We ran r2SCAN meta-GGA on CaPdF4 (I4/mcm) and found that its Froehlich coupling parameter of the electron polaron is 4.92, its conduction-band polaron binding energy is 267 meV and its average LO phonon energy is 51 meV.

We ran r2SCAN meta-GGA on ordered Cs1.5K0.5ZnH4 (P-3m1) and found that its shortest Zn–H distance is 1.62 Å, its shortest K–H distance is 2.62 Å and its shortest Cs–H distance is 2.99 Å.

When CdTlF6 (P-1) is calculated with rVV10 (remark: doubtful: it relaxed to a cell whose proportions differ from the given one's by over 8%), the Debye temperature (elastic) is 179.4 K.

We ran DFT (PBEsol) on FeCoNi2 (Imm2) (on the lattice of RuCoNi2) and found that its computed electronic band gap is 0.00 eV.

When BiCrCl6 (C2) (on the lattice of BiCrBr6) is calculated with AM05+U+SOC, the magnetic moment is 0.37 μ_B/atom.

We ran r2SCAN+rVV10 on C15H9F5N2O3 (P-1) and found that its electron effective mass m_n* (density of states) is 17 m₀, its effective conduction band density of states (300 K) is 1.7e+21 cm^-3, its splitting between the lowest and second-lowest conduction bands is 0.06 eV, its effective mass of a hole (m*_h) is 3.0 m₀, its effective hole mass for density of states calculations is 3.7 m₀ and its N_V (300 K) is 1.8e+20 cm^-3.

When EuNi2Ga3 (P6/mmm) is calculated with r2SCAN meta-GGA, the average volume per atom is 16.1 A^3/atom.

When BaEu2ZnO5 (Pnma) is calculated with r2SCAN meta-GGA, the electric field gradient V_zz at Ba is 11.1 ×10²¹ V/m², the (V_xx − V_yy)/V_zz at the Ba site is 0.21, the unsigned quadrupole coupling constant (QCC) of Ba is 63.3 MHz, the position of the highest-frequency peak in the barium NQR spectrum is 31.9 MHz, the electric field gradient V_zz at Zn is 4.11 ×10²¹ V/m² and the (V_xx − V_yy)/V_zz at the Zn site is 0.16.

When Ni2VSi (Pmc21) is calculated with MACE-MPA-0 (machine-learned potential) (remark: doubtful: it relaxed to a cell whose proportions differ from the given one's by over 8%), the average volume per atom is 11.5 A^3/atom.

We ran r2SCAN meta-GGA on CsYSiO4 (P21/m) and found that its formation energy from the elements is -3.13 eV atom⁻¹.

We ran r2SCAN meta-GGA on ZnGeC (P1) (no spin) and found that its ρ_calc is 4.94 g cm⁻³, its cohesive energy E_c is 4.24 eV atom⁻¹ and its DOS at E_F is 0.15 per eV per atom.

When GeVO4 (I41md) is calculated with r2SCAN+U, the highest lattice vibrational frequency is 838 cm^-1, the mean vibrational frequency is 428 cm^-1, the Debye temperature from the first moment of the phonon density of states is 821 K, the width of the largest phonon bandgap is 10 cm^-1, the energy of zero-point lattice vibrations is 79.6 meV per atom and the gravimetric heat capacity at constant volume (298 K) is 0.559 J/(g K).